DFT results

Within DFT-LDA, intermetallic Y3Pd2 [R-3] is found to have a ρ of 6.98 g cm⁻³, a formation energy with respect to competing phases of 15 meV per atom and a DOS at E_F of 1.03 per eV per atom.
Within r2SCAN+rVV10, amorphous As8Te84Se8 (remark: a learned potential made the glass) is found to have a mass density of 5.61 g cm⁻³.
Within r2SCAN+rVV10, amorphous Ge93Zn7 oxide (remark: a learned potential made the glass) is found to have a mass density of 3.745 g cm⁻³, a Young's modulus of 45.388 GPa, an average coordination number of the cations of 4.059, an average distance between bonded atoms of 1.771 Å and an energy of formation ΔE_f of -1.705 eV per atom.
Within r²SCAN, barium tungsten sulfide (Ba2WS5) [I4mm] is found to have a ρ of 4.64 g cm⁻³, a formation energy with respect to competing phases of 44 meV per atom and an atomization energy per atom of 4.88 eV per atom.
Within r2SCAN+rVV10, glassy tin indium gallium oxide (Sn0.43In0.33Ga0.24O1.715) (remark: a learned potential made the glass) is found to have a mass density of 6.44 g cm⁻³.
Within r²SCAN, manganese nickel silicide (MnNiSi2) [P2_1/m] is found to have a ρ of 5.66 g cm⁻³, a formation energy with respect to competing phases of 102 meV per atom, an atomization energy per atom of 4.62 eV per atom and a DOS at E_F of 0.32 per eV per atom.
Within r²SCAN, silver iron tin telluride (Ag2FeSnTe4) [I-42m] is found to have a ρ of 5.85 g cm⁻³, a formation energy with respect to competing phases of 31 meV per atom and an atomization energy per atom of 2.98 eV per atom.
sodium copper tantalum oxide (Na3CuTa4O12) [P-4m2] was studied in r²SCAN, where its ρ equals 7.63 g cm⁻³, its formation energy with respect to competing phases equals 37 meV per atom and its atomization energy per atom equals 6.38 eV per atom.